{"formula": "CaLaAgSi3", "sg": "Fmmm", "xc": "r2SCAN", "ωp (E ∥ a) [eV]": 3.2, "ħω_p,b [eV]": 2.2, "plasma energy along the c axis [eV]": 3.6}
{"formula": "BaPtSn₃", "sg": "I4mm, tetragonal", "xc": "PBEsol with spin–orbit coupling", "unscreened plasma frequency [eV]": 3.9, "⟨v_F²⟩^(1/2) [×10⁶ m/s]": 0.69, "spin-summed density of states at the Fermi energy [per eV per atom]": 0.32, "λ": 0.30, "electron-phonon coupling parameter for transport": 0.29, "energy below which phonons contribute 50% of the transport coupling constant λtr [meV]": 10}
{"formula": "ScRhIrSi2", "sg": "I-4m2", "xc": "PBEsol with spin–orbit coupling", "unscreened plasma frequency [eV]": 4.4, "⟨v_F²⟩^(1/2) [×10⁶ m/s]": 0.51, "spin-summed density of states at the Fermi energy [per eV per atom]": 0.43, "λ": 0.32, "electron-phonon coupling parameter for transport": 0.35, "energy below which phonons contribute 50% of the transport coupling constant λtr [meV]": 18}
{"formula": "CaPd₅As₂", "sg": "Immm, orthorhombic", "xc": "r2SCAN", "ωp (E ∥ a) [eV]": 3.0, "ħω_p,b [eV]": 3.6, "plasma energy along the c axis [eV]": 3.4}